With BEEF-vdW, we obtain for ZrFe2B4 [Immm, orthorhombic] (remark: doubtful: it includes the strain energy of another functional's geometry) a ΔE_f of -0.49 eV/atom. Calculations on BiZrO4 [P-1] (at 600 K) with r2SCAN yield an a-axis κ_ph within one 100 nm crystallite of 1.6 W m-1 K-1, a b-axis κ_ph within one 100 nm crystallite of 1.4 W m-1 K-1 and a κ_L along c in a single 100 nm grain of 1.4 W m-1 K-1. Calculations on Ti3CoPd2 [P4/mmm, tetragonal] with r2SCAN yield a real part of the dielectric function at 633 nm of -0.14 and an ε″(633 nm) of 14. Calculations on holes in Ca4GeS5 [I4] with HSE06 + spin-orbit coupling yield a Seebeck coefficient at 600 K and a carrier concentration of 1e+18 cm⁻³ of 680 uV/K, a Seebeck coefficient at 600 K and a carrier concentration of 1e+19 cm⁻³ of 482 uV/K, a Seebeck coefficient at 600 K and a carrier concentration of 1e+20 cm⁻³ of 283 uV/K and a Seebeck coefficient at 600 K and a carrier concentration of 1e+21 cm⁻³ of 79 uV/K. With r2SCAN, we obtain for Sc2GaSn3 [I4_1/amd, tetragonal] an average Sc Bader charge of 1.42 e, an average Ga Bader charge of -0.36 e and an average Sn Bader charge of -0.83 e. With r2SCAN+rVV10, we obtain for RuBr3 [Pmmn, orthorhombic] a m_e* of 1.60 mₑ. Calculations on SrCaCuAl [R3m] with r2SCAN+rVV10 yield an exfoliation energy per unit area of 39.5 meV/Å², an E_exf of 161 meV per atom, an exfoliation energy for a more favorable stacking order of 40.0 meV/Å², a N(E_F) of the monolayer of 0.51 per eV per atom and a vacuum level shift ΔE_vac across the layer of 0.18 eV. With r2SCAN, we obtain for Ba8SnGe2 [C2/m, monoclinic] a cell volume per atom of 44.2 Å³/atom.